Calculated properties

ordered Sn0.5Si1.5O3 (R3) (R3 ordered phase, 50% dissimilar pairs) was studied in rev-vdW-DF2, where its energy relative to the R3 ordering with 46% unlike pairs equals -216.3 meV/atom.